DFT results

We ran PBEsol on monoclinic GaAlS3 (Cm) (remark: doubtful) and found that its hole mass (harmonic mean over directions) is 0.878 m_e.